DFT results

Compound, Symmetry, Theory, Result
Ru4Rh2CoNiAl8, No. 65, PBEsol, conventional cell volume (32 atoms) 409.6 Å³
Ni2TiAl, Fm-3m, optB86b-vdW, conventional cell volume (Z = 4) 201.1 Å³
lithium iodide, No. 129, r2SCAN+D4, conventional cell volume 773.6 Å³; number of atoms in the cell 28
potassium lanthanum tin oxide (KLaSn2O6), No. 123, CHGNet 0.3.0 (machine-learned potential), conventional cell volume 139.1 Å³; number of formula units Z 1